Formula & Symmetry & measured & Theory & Remark & Result \\
\hline
AlInSc2N4 & P2/m & - & r2SCAN & - & lowest zone-center optical phonon frequency (negative if imaginary) 143.2 1/cm; direction-averaged CLTE at 300 K 9.816 ×10⁻⁶ K⁻¹; Grüneisen parameter at 300 K 2.210; constant-pressure heat capacity at 300 K 155.92 J/(mol K); entropy at 298.15 K 138.24 J/(mol K) \\
Ir2Nb2Ca & I4/mmm & - & PBEsol+DMFT & - & electronic heat capacity coefficient 7.095 mJ/(mol K²) \\
Pt8Pd2Zr & C2/m & - & r2SCAN & - & energy above the convex hull 18 meV atom⁻¹; cohesive energy (E_coh) 5.82 eV/atom; density of states at the Fermi energy 1.14 per eV per atom; unrenormalised electronic heat capacity coefficient 29.6 mJ/(mol K²); D_calc 18.01 g/cm3; ΔHf (incl. SOC) -0.414 eV/atom \\
Al2GaTi9 & P4/mmm & - & r2SCAN & - & energy above the convex hull 24 meV atom⁻¹; cohesive energy (E_coh) 4.64 eV/atom; density of states at the Fermi energy 0.88 per eV per atom; unrenormalised electronic heat capacity coefficient 25.0 mJ/(mol K²); D_calc 4.67 g/cm3 \\
PuPdK2O6 & I4/mmm & - & r2SCAN & - & energy above the convex hull 92 meV atom⁻¹; cohesive energy (E_coh) 4.42 eV/atom; density of states at the Fermi energy 0.30 per eV per atom; unrenormalised electronic heat capacity coefficient 7.0 mJ/(mol K²); D_calc 5.75 g/cm3; ΔHf (incl. SOC) -1.867 eV/atom \\
TlLu3C & Pm-3m & - & r2SCAN & - & energy above the convex hull 0.0 meV atom⁻¹; cohesive energy (E_coh) 5.18 eV/atom; density of states at the Fermi energy 0.05 per eV per atom; unrenormalised electronic heat capacity coefficient 0.65 mJ/(mol K²); D_calc 11.49 g/cm3; ΔHf (incl. SOC) -0.670 eV/atom \\
Rb7N12Cl & R-3 & - & r2SCAN & - & cohesive energy (E_coh) 3.56 eV/atom; density of states at the Fermi energy 0.32 per eV per atom; unrenormalised electronic heat capacity coefficient 15.2 mJ/(mol K²); D_calc 3.23 g/cm3 \\
Zn2Ir2Co2TaHf & P-4m2 & - & r2SCAN & - & energy above the convex hull 20 meV atom⁻¹; cohesive energy (E_coh) 5.62 eV/atom; density of states at the Fermi energy 0.27 per eV per atom; unrenormalised electronic heat capacity coefficient 5.04 mJ/(mol K²); D_calc 14.32 g/cm3; ΔHf (incl. SOC) -0.503 eV/atom \\
K3EuP2O8 & P2_1/m & - & r2SCAN & - & 50 K vibrational entropy 27 J/(mol K); 100 K vibrational entropy 95 J/(mol K); 200 K vibrational entropy 218 J/(mol K); 298 K vibrational entropy 312 J/(mol K); 600 K vibrational entropy 511 J/(mol K); 1000 K vibrational entropy 678 J/(mol K) \\
Ir4Sr2GeSb3 & P-4m2 & - & r2SCAN & - & energy above the convex hull 44 meV atom⁻¹; cohesive energy (E_coh) 4.95 eV/atom; density of states at the Fermi energy 0.40 per eV per atom; unrenormalised electronic heat capacity coefficient 9.3 mJ/(mol K²); D_calc 10.83 g/cm3; ΔHf (incl. SOC) -0.571 eV/atom \\
Zr4Hf2Sc & R-3m & - & r2SCAN & - & energy above the convex hull 49 meV atom⁻¹; cohesive energy (E_coh) 5.62 eV/atom; density of states at the Fermi energy 0.89 per eV per atom; unrenormalised electronic heat capacity coefficient 14.63 mJ/(mol K²); D_calc 7.79 g/cm3; ΔHf (incl. SOC) 0.021 eV/atom \\
TiCoTeO6 & P-31c & - & r²SCAN+U & - & 50 K vibrational entropy 8.1 J/(mol K); 100 K vibrational entropy 33.3 J/(mol K); 200 K vibrational entropy 95.4 J/(mol K); 298 K vibrational entropy 153.0 J/(mol K); 600 K vibrational entropy 284.4 J/(mol K); 1000 K vibrational entropy 392.4 J/(mol K) \\
1T-niobium disulfide (NbS2) & - & NbS2 (phase not stated): cohesive energy = 5.68 eV per atom, Sommerfeld coefficient = 10.71 mJ/(mol K²); NbS2 (rhombohedral, R3m): density = 4.4 g/cm³ (298 K) & r²SCAN+rVV10 & - & energy above the convex hull 42 meV atom⁻¹; cohesive energy (E_coh) 5.49 eV/atom; density of states at the Fermi energy 0.64 per eV per atom; unrenormalised electronic heat capacity coefficient 4.53 mJ/(mol K²); D_calc 4.47 g/cm3 \\
Pd3NiTi2ZrAs4 & Pm & - & r2SCAN & - & energy above the convex hull 27 meV atom⁻¹; cohesive energy (E_coh) 4.74 eV/atom; density of states at the Fermi energy 0.18 per eV per atom; unrenormalised electronic heat capacity coefficient 4.7 mJ/(mol K²); D_calc 7.85 g/cm3 \\
amorphous Ni4Al alloy & - & - & r2SCAN & a learned potential made the glass; some cells are partly ordered & vibrational entropy S_vib at 300 K 3.46 k_B per atom; zero-point energy per atom 39.4 meV atom⁻¹ \\
CoZrSi & Pnma & - & PBEsol+DMFT & - & electronic heat capacity coefficient 5.667 mJ/(mol K²) \\
Sr6Zn2Sn & Immm & - & r2SCAN & - & energy above the convex hull 45 meV atom⁻¹; cohesive energy (E_coh) 2.18 eV/atom; density of states at the Fermi energy 0.57 per eV per atom; unrenormalised electronic heat capacity coefficient 11.97 mJ/(mol K²); D_calc 3.77 g/cm3; ΔHf (incl. SOC) -0.295 eV/atom \\
AlCrPa & C2/m & - & r2SCAN & - & energy above the convex hull 106 meV atom⁻¹; cohesive energy (E_coh) 4.57 eV/atom; density of states at the Fermi energy 0.84 per eV per atom; unrenormalised electronic heat capacity coefficient 5.94 mJ/(mol K²); D_calc 9.24 g/cm3; ΔHf (incl. SOC) -0.085 eV/atom \\
NiPt3 & P4/mmm & - & r2SCAN & - & energy above the convex hull 3 meV atom⁻¹; cohesive energy (E_coh) 5.52 eV/atom; density of states at the Fermi energy 0.70 per eV per atom; unrenormalised electronic heat capacity coefficient 6.64 mJ/(mol K²); D_calc 18.78 g/cm3; ΔHf (incl. SOC) -0.087 eV/atom \\
Si2TeS3 & C2 & - & PBEsol & - & relative permittivity εr (electronic contribution, averaged over directions) 6.383; direction-averaged CLTE at 300 K 10.02 ×10⁻⁶ K⁻¹; Grüneisen parameter at 300 K 0.475; constant-pressure heat capacity at 300 K 127.98 J/(mol K); entropy at 298.15 K 169.80 J/(mol K); long-wavelength refractive index n∞ averaged over polarisation directions 2.526 \\
SnMgCa & P4/nmm & - & PBEsol & - & entropy at 298.15 K 108.66 J/(mol K) \\
Fe6MnGe6 & P6/mmm & - & r2SCAN & - & 50 K vibrational entropy 30 J/(mol K); 100 K vibrational entropy 118 J/(mol K); 200 K vibrational entropy 283 J/(mol K); 298 K vibrational entropy 399 J/(mol K); 600 K vibrational entropy 618 J/(mol K); 1000 K vibrational entropy 781 J/(mol K) \\
Ni3Ca2 & Immm & - & r2SCAN & - & energy above the convex hull 22 meV atom⁻¹; cohesive energy (E_coh) 3.72 eV/atom; density of states at the Fermi energy 0.57 per eV per atom; unrenormalised electronic heat capacity coefficient 6.70 mJ/(mol K²); D_calc 4.81 g/cm3 \\
CuPtZrSi2 & I-4m2 & - & r2SCAN & - & energy above the convex hull 0.0 meV atom⁻¹; cohesive energy (E_coh) 5.70 eV/atom; density of states at the Fermi energy 0.24 per eV per atom; unrenormalised electronic heat capacity coefficient 2.80 mJ/(mol K²); D_calc 8.91 g/cm3; ΔHf (incl. SOC) -0.772 eV/atom \\